DFT results

NiMoWAl (F-43m) was studied in DFT (PBE), where its volume of the conventional unit cell equals 231.6 Å³, its number of formula units Z equals 4 and its volume per atom equals 14.47 Å³. Within PET-MAD-S 1.6 (machine-learned potential), MgCdZnTeSe2 (C2) is found to have a volume of the conventional unit cell (Z = 4) of 669.2 Å³. HfSSe (P63mc) was studied in SCAN+rVV10, where its volume of the conventional unit cell (Z = 2) equals 143.6 Å³. titanium monosilicide (Fm-3m) was studied in r2SCAN meta-GGA, where its volume of the conventional unit cell equals 131.8 Å³ and its number of atoms in the cell equals 8. VScO3 (R-3) was studied in r²SCAN+U, where its volume of the conventional unit cell (hexagonal axes, 30 atoms) equals 328.2 Å³. Al2Co4VCr (R-3m) was studied in PET-OMat-S (machine-learned potential), where its volume of the conventional unit cell (hexagonal axes) equals 281.8 Å³, its number of formula units Z equals 3 and its volume per atom equals 11.74 Å³. CuNbMo2Se6 (Cmc21) was studied in r²SCAN+rVV10, where its volume of the conventional unit cell equals 801.2 Å³ and its number of atoms in the cell equals 40. Ac3Al2CrO9 (P-3m1) was studied in r²SCAN+U, where its volume of the conventional unit cell (Z = 1) equals 176.4 Å³ and its volume per atom equals 11.76 Å³. Within r2SCAN meta-GGA, cubic perovskite SRO is found to have a volume of the conventional unit cell of 61.47 Å³ and a number of formula units Z of 1. Mg3Ru2 (P4132) was studied in PET-OMAD-S (machine-learned potential), where its volume of the conventional unit cell equals 325.9 Å³, its number of formula units Z equals 4 and its volume per atom equals 16.30 Å³. Within DFT (PBEsol), Ni4NbTi3 (I4mm) is found to have a volume of the conventional unit cell of 213.2 Å³ and a number of atoms in the cell of 16. Nb2ZrC3 (P-3m1) was studied in revTPSS, where its volume of the conventional unit cell (Z = 1) equals 70.14 Å³. Within PET-OMAD-S (machine-learned potential), Sr3Au4Al2 (C2/m) is found to have a volume of the conventional unit cell (Z = 2) of 432.5 Å³ and a volume per atom of 24.03 Å³. BST50 (Amm2) was studied in DFT (PBEsol), where its volume of the conventional unit cell (20 atoms) equals 249.0 Å³. Within r2SCAN meta-GGA, PtRu6Nb5 (Immm) is found to have a volume of the conventional unit cell of 374.0 Å³ and a number of atoms in the cell of 24. Within r2SCAN meta-GGA, Pd2Pt3Ga (C2/m) is found to have a volume of the conventional unit cell of 538.9 Å³ and a number of formula units Z of 6. Within r2SCAN meta-GGA, WHfBaO6 (P-1) is found to have a volume of the conventional unit cell (36 atoms) of 583.6 Å³. Within rev-vdW-DF2, Au4Sb3 (R-3m) is found to have a volume of the conventional unit cell (hexagonal axes, Z = 3) of 479.6 Å³. Within HSE06 hybrid DFT, monoclinic lanthanum phosphate is found to have a volume of the conventional unit cell of 308.9 Å³ and a number of atoms in the cell of 24. Within r2SCAN meta-GGA, RhYGe2 (Cmcm) is found to have a volume of the conventional unit cell (16 atoms) of 306.1 Å³. Au2Lu (I4/mmm) was studied in BEEF-vdW, where its volume of the conventional unit cell equals 125.3 Å³ and its number of atoms in the cell equals 6. Within rev-vdW-DF2, Y4Po3Te (Pm-3m) is found to have a volume of the conventional unit cell of 248.2 Å³ and a number of atoms in the cell of 8. samarium oxide (Cmc21) was studied in r2SCAN meta-GGA, where its volume of the conventional unit cell (Z = 4) equals 301.0 Å³. Within MACE-MPA-0+D3(BJ) (machine-learned potential), CaSrBaS3 (C2/m) is found to have a volume of the conventional unit cell (24 atoms) of 654.7 Å³.